Simulation summary

Ba3Cl2N3Ta [P6_3cm, No. 185] / r2SCAN / conventional cell volume 1261 Å³ / number of formula units Z 6 / volume per atom 23.36 Å³
Cd4MgS5 [R3m, No. 160] / r2SCAN / unit-cell volume (hexagonal axes) 746.1 Å³ / number of formula units Z 3